crystal; space group; method; result
caesium telluride; P6₃/mmc, #194; MACE-MPA-0 (machine-learned potential); unit-cell volume (Z = 2) 310.7 Å³
chalcopyrite ZnSnP2; I-42d; PBEsol; "unit-cell volume 356.8 Å³; number of atoms in the cell 16; volume per atom 22.30 Å³"
Fe₂HgCl₆; P2₁/c, #14; r2SCAN+U+rVV10; "unit-cell volume (Z = 4) 965.2 Å³; volume per atom 26.81 Å³"
Pd₂Te; P6₃/mmc, #194; r2SCAN; unit-cell volume (6 atoms) 117.1 Å³
AlSc; Fd3̄m, #227; PBEsol; "unit-cell volume 303.4 Å³; number of atoms in the cell 16"
Ba2SbCl; Pnma; r2SCAN+rVV10; "unit-cell volume (Z = 4) 626.1 Å³; volume per atom 39.13 Å³"
ZrSn2GeO8; Cmm2; LDA; unit-cell volume (24 atoms) 270.2 Å³
CrCdF₆; R3̄, #148; PBE; "unit-cell volume (hexagonal axes) 356.4 Å³; number of formula units Z 3"
ZrMgN₂; R3̄m, #166; PBEsol; "unit-cell volume (hexagonal axes, Z = 3) 135.7 Å³; volume per atom 11.31 Å³"
Co₂Zr₂Sc₃; C2/m, #12; SevenNet-l3i5 (machine-learned potential); "unit-cell volume 275.7 Å³; number of atoms in the cell 14"
Al₂₄Pt₉Sc₄; P1̄, #2; r2SCAN; "unit-cell volume 607.2 Å³; number of atoms in the cell 37"
TaK₃O₈; I4̄2m, #121; SevenNet-l3i5+D3(BJ) (machine-learned potential); "unit-cell volume 367.4 Å³; number of atoms in the cell 24; volume per atom 15.31 Å³"
Ag₈Se; I4/mmm, #139; r2SCAN; "unit-cell volume 320.4 Å³; number of atoms in the cell 18"
SnPb; Pm3̄m, #221; PBEsol; "unit-cell volume 55.65 Å³; number of atoms in the cell 2; volume per atom 27.82 Å³"
Ga₃Y₈Te₄S; R3̄m, #166; r2SCAN+rVV10; "unit-cell volume (hexagonal axes) 1288 Å³; number of atoms in the cell 48"
InLaGeS₄; P2₁, #4; r2SCAN+rVV10; unit-cell volume (Z = 2) 363.2 Å³